DFT results

| Formula | Method | Result |
|---|---|---|
| PbFCl-type LaSF(001) on top of cubic GaSb(100) | r2SCAN+rVV10 with HSE06 band edges | valence band offset E_v(LaSF) − E_v(GaSb) -2.38 eV; conduction band offset E_c(LaSF) − E_c(GaSb) -0.64 eV |
| rhombohedral MoS2(0001) on top of trigonal Ge2Sb2Te5(0001) | r2SCAN+rVV10 with HSE06 band edges | valence band offset E_v(MoS2) − E_v(Ge2Sb2Te5) -0.90 eV; conduction band offset E_c(MoS2) − E_c(Ge2Sb2Te5) 0.17 eV |
| P42/mnm TiO2(100) on R3c LiTaO3(11-20) | r2SCAN+rVV10 with HSE06 band edges | valence band offset E_v(TiO2) − E_v(LiTaO3) 1.02 eV; conduction band offset E_c(TiO2) − E_c(LiTaO3) -0.854 eV |
| R-3m KLaTe2(0001) on C2/c Nb2O5(100) | r2SCAN+rVV10 with HSE06 band edges | valence band offset E_v(KLaTe2) − E_v(Nb2O5) 4.03 eV; conduction band offset E_c(KLaTe2) − E_c(Nb2O5) 1.88 eV |
| cubic TiPtGe(110) on top of orthorhombic P2O5(100) | r2SCAN+rVV10 with HSE06 band edges | valence band offset E_v(TiPtGe) − E_v(P2O5) 6.71 eV; conduction band offset E_c(TiPtGe) − E_c(P2O5) 0.61 eV |
| F-43m AlAs(100) on I41/amd In2S3(001) | r2SCAN+rVV10 with HSE06 band edges | valence band offset E_v(AlAs) − E_v(In2S3) 0.49 eV; conduction band offset E_c(AlAs) − E_c(In2S3) 0.54 eV |
| cubic KBr(100) on top of zinc-blende BN(110) | r2SCAN+rVV10 with HSE06 band edges | valence band offset E_v(KBr) − E_v(BN) 1.29 eV; conduction band offset E_c(KBr) − E_c(BN) 1.01 eV |
| P42/mnm ZnF2(101) on Fm-3m CrN(100) | r2SCAN+rVV10 with HSE06 band edges | valence band offset E_v(ZnF2) − E_v(CrN) -4.28 eV; conduction band offset E_c(ZnF2) − E_c(CrN) 0.26 eV |